{"formula": "BrCrO₃Sr₂", "sg": "P4/nmm", "case": "temp. 300 K", "xc": "r2SCAN+U+rVV10", "cubic forces at classical thermal displacements percent of harmonic": 16, "four phonon percent of heat carrying phonons scattering": 8, "tunnelling percent of conductivity": 5}
{"formula": "BiMg₂N", "sg": "R3̄m", "xc": "r²SCAN", "absorption of a small sphere in water (400 to 700 nm) [μm²/μm³]": 22, "absorption of a small sphere in water (700 to 1350 nm) [μm²/μm³]": 2.2}